DFT results

A (001)-oriented surface of Ag₂SiS₃ (P2₁/c, No. 14) (terminated by half a plane of Ag, with 2 S, Ag, S, 2 Si, S, Ag, 2 S, 2 Ag and 2 S beneath) was studied in r2SCAN, where its displacement of surface silver atoms away from the middle of the slab equals -0.87 angstrom.
A (101̄0)-oriented surface of majindeite (Mg₂Mo₃O₈) (terminated by 2 O, with Mg₂O₂ beneath) was studied in r2SCAN+U, where its displacement of surface oxygen atoms away from the middle of the slab equals -0.02 angstrom.
Within r2SCAN+rVV10, a (001)-oriented surface of HfSe₃ (P2₁/m, No. 11) (terminated by 2 Se, with Hf beneath) is found to have a displacement of surface selenium atoms away from the middle of the slab of 0.01 angstrom.
The (10-10) surface of Co6Si2B (P-62m) (ending in Co over Si) was studied in r2SCAN, where its displacement of surface cobalt atoms away from the middle of the slab equals -0.15 angstrom.
Within r2SCAN+rVV10, a (100)-oriented surface of CuC₂S₂O₆F₆ (P1̄, No. 2) (CS-terminated, with OF beneath) is found to have a displacement of surface sulfur atoms away from the middle of the slab of -0.01 angstrom and a displacement of surface carbon atoms away from the middle of the slab of -0.74 angstrom.
A (111)-oriented surface of GdB₆ (Pm3̄m, No. 221) (terminated by 3 B, with Gd beneath) was studied in r2SCAN, where its displacement of surface boron atoms away from the middle of the slab equals -0.12 angstrom.
A (110)-oriented surface of CsCl-type YZn (YZn-terminated, with YZn beneath) was studied in r2SCAN, where its displacement of surface yttrium atoms away from the middle of the slab equals -0.03 angstrom and its displacement of surface zinc atoms away from the middle of the slab equals -0.12 angstrom.
A (111)-oriented surface of CsCl-type TiCo (terminated by half a plane of Co, with Ti beneath) was studied in r2SCAN, where its displacement of surface cobalt atoms away from the middle of the slab equals -0.51 angstrom.
The (0001) surface of RuB (P-6m2) (ending in half a plane of B over Ru) was studied in r2SCAN, where its displacement of surface boron atoms away from the middle of the slab equals -0.30 angstrom.
A (101̄7)-oriented surface of GeAs₂Se₄ (R3̄m, No. 166) (Se-terminated, with GeAs₂Se₂ beneath) was studied in r2SCAN+rVV10, where its displacement of surface selenium atoms away from the middle of the slab equals -0.16 angstrom.
Within r2SCAN+U, the (010) surface of NiS3O9 (Cc) (ending in half a plane of Ni over O) is found to have a displacement of surface nickel atoms away from the middle of the slab of -2.23 angstrom.
Within r2SCAN, a (110)-oriented surface of sulvanite-type Cu₃TaS₄ (terminated by half a plane of Cu₂S₂, with CuTaS₂ beneath) is found to have a displacement of surface sulfur atoms away from the middle of the slab of 0.01 angstrom and a displacement of surface copper atoms away from the middle of the slab of -0.39 angstrom.
A (101̄1)-oriented surface of 2H-CuAlO₂ (P6₃/mmc, No. 194) (terminated by half a plane of Al, with O beneath) was studied in r2SCAN, where its displacement of surface aluminum atoms away from the middle of the slab equals -0.47 angstrom.
Within r2SCAN, a (110)-oriented surface of CoPt₇ (Fm3̄m, No. 225) (terminated by half a plane of Pt, with CoPt₃ beneath) is found to have a displacement of surface platinum atoms away from the middle of the slab of -0.22 angstrom.
Within r2SCAN, a (101̄1)-oriented surface of MnNi₄Ga₃ (R3̄m, No. 166) (terminated by half a plane of Ga, with Ni, Ga, Ni and Mn beneath) is found to have a displacement of surface gallium atoms away from the middle of the slab of -0.16 angstrom.
The (101) surface of CaLa2Cu2O6 (I4/mmm) (ending in CuO over O) was studied in r2SCAN, where its displacement of surface oxygen atoms away from the middle of the slab equals -0.02 angstrom and its displacement of surface copper atoms away from the middle of the slab equals -0.04 angstrom.